First-principles data

[MACE-MPA-0 (machine-learned potential)] GaIn4PAs4 (#8): conventional cell volume = 556.7 Å³, number of formula units Z = 2
[PBE] Zn5Se2Te3 (#12): conventional cell volume = 446.6 Å³, number of formula units Z = 2
[r2SCAN] MnGdSi (#129): conventional cell volume (Z = 2) = 118.4 Å³
[r2SCAN+U] CuLiO2 (#14): conventional cell volume (32 atoms) = 290.2 Å³, volume per atom = 9.070 Å³
[r2SCAN+rVV10] OsLa6Cl10 (#2): conventional cell volume = 498.8 Å³, number of formula units Z = 1, volume per atom = 29.34 Å³
[r2SCAN+rVV10] PtIn2Bi2Se2 (C2/m): conventional cell volume (Z = 2) = 371.0 Å³
[PET-OMAD-S (machine-learned potential)] GaTa3C (#63): conventional cell volume (Z = 4) = 288.2 Å³
[r2SCAN] MnCo2CuInSi (P4mm): conventional cell volume = 153.7 Å³, number of formula units Z = 2
[LDA] Zr3HfS4O4 (#65): conventional cell volume = 393.7 Å³, number of formula units Z = 2, volume per atom = 16.40 Å³
[r2SCAN+rVV10] A15 AuNb3: conventional cell volume (Z = 2) = 140.8 Å³
[r2SCAN] Ga9Co2Ba (#191): conventional cell volume (Z = 1) = 209.9 Å³
[r2SCAN] Na2CuInF7 (Imma): conventional cell volume (44 atoms) = 588.3 Å³
[PET-OMAD-S (machine-learned potential)] VPO5 (#15): conventional cell volume (28 atoms) = 322.9 Å³, volume per atom = 11.53 Å³
[PBEsol] SnIn2 (#12): conventional cell volume (12 atoms) = 311.4 Å³
[PBE] anti-K2NiF4-type Ca4Sb2O: conventional cell volume = 363.5 Å³, number of atoms in the cell = 14, volume per atom = 25.96 Å³
[PBEsol] Cu2CdSnO4 (C2/m): conventional cell volume = 221.9 Å³, number of formula units Z = 2, volume per atom = 13.87 Å³